First-principles data

formula, symmetry, method, theoretical density [g/cm^3], energy above the convex hull of competing phases [meV/atom], crystal binding energy relative to isolated atoms [eV atom⁻¹], density of states at the Fermi level [per eV per atom]
Nb2Ni, Fmmm, r2SCAN, 8.80, 74, 5.93, 0.73